Simulation summary

Within r²SCAN, monoclinic Cu$_2$Sc$_3$Si$_4$ (C2/m) is found to have a density of electronic states g(E) within roughly 0.2 eV on either side of the Fermi level of 0.281 states/eV per atom.
Within TM, IrPtGe2Si2 (R-3m) (+1.2% biaxial strain in the (0001) plane) is found to have a density of electronic states g(E) within roughly 0.2 eV on either side of the Fermi level of 0.222 states/eV per atom.
Within PBEsol, orthorhombic Al$_2$PtCo$_3$Ir$_2$ (Pmmm) is found to have a density of electronic states g(E) within roughly 0.2 eV on either side of the Fermi level of 1.188 states/eV per atom, a spin polarization near E$_F$ of -28.05 %, a G$_H$ of 93.72 GPa, a Hill Young's modulus E$_H$ of 246.4 GPa, a highest spin moment of any atom of 1.537 Bohr magnetons and a polycrystalline Poisson's ratio ν (Hill average) of 0.315.
RuTi3CN (Amm2) was studied in vdW-DF, where its density of electronic states g(E) within roughly 0.2 eV on either side of the Fermi level equals 0.821 states/eV per atom.
Within LDA, trigonal Ti$_2$TaSe$_4$Te$_2$ (P3m1) (under biaxial strain of +1% in the (0001) plane) (remark: doubtful: the average over energy may be far from the value at the Fermi level itself, and can even change the other way) is found to have a density of electronic states g(E) within roughly 0.2 eV on either side of the Fermi level of 0.887 states/eV per atom.
tetragonal CuYSi (P4/nmm) (pressure: 3 GPa) was studied in TPSS, where its density of electronic states g(E) within roughly 0.2 eV on either side of the Fermi level equals 0.374 states/eV per atom.
Within HSE06, Hg2PbSiAs4 (I-42m) is found to have a density of electronic states g(E) within roughly 0.2 eV on either side of the Fermi level of 0.096 states/eV per atom.
orthorhombic Ag$_2$Pt$_5$Pd (Immm) (under uniaxial strain of -0.8% in the [001] direction) was studied in WC, where its density of electronic states g(E) within roughly 0.2 eV on either side of the Fermi level equals 0.973 states/eV per atom.